Simulation summary

formula	symmetry	theory	remark	ΔEf [eV/atom]	experiment
AgPdAl2	Fm-3m	SevenNet-l3i5 (machine-learned potential)	-	-0.44	-
Ca4AsAt5	C2/m	r2SCAN+rVV10	-	-1.57	-
CsCdAsO4	P21/m	r2SCAN	-	-1.61	-
FeCo3Ge	Cmcm	r2SCAN	-	-0.13	-
Tl3Ce2ScS6	C2/m	r2SCAN+rVV10	-	-1.64	-
Sc3VO4Br4	Fmm2	r2SCAN+D3(BJ)-ATM	-	-2.89	-
Ba6PdAg3	P21/c	r2SCAN	-	-0.25	-
C12H44Cl12In2N6O4	P-1	r2SCAN+rVV10	-	-0.60	-
FeSb2	I4/mcm	HSE06	-	0.13	FeSb2 (Pnnm): formation enthalpy -15.1 kJ/mol (298 K)
AuCd-type MoPt	-	r2SCAN	-	-0.35	-
MgHfZn	P4/nmm	rev-vdW-DF2	doubtful: it includes the strain energy of another functional's geometry	-0.11	-
MnCo3Si4	R3	r2SCAN	-	-0.41	-